crystal, space group, theory, remark, formation energy [eV per atom], lab value
PmAg2PuO6, R-3, r2SCAN, -, -2.0, -
cobalt(II) selenide, "P-3m1, #164", r2SCAN+rVV10, -, -0.2, CoSe (P63/mmc): formation enthalpy = -14.6 kcal/mol (298 K)
Tl3AgTe2Se6, C2/m, r2SCAN+rVV10, -, -0.2, -
SrMgZn10, "Pmmm, #47", r2SCAN, -, -0.1, -
Ta5V16S40, "Pm, #6", r2SCAN, -, -1.1, -
Na4NiO4, "C2/m, #12", PBEsol, -, -1.2, -
SrSiNbVO8, "P3, #143", PBEsol, -, -2.7, -
Sc3Sn4Si, "P-6, #174", MS2, doubtful: it includes the strain energy of another functional's geometry, -0.5, -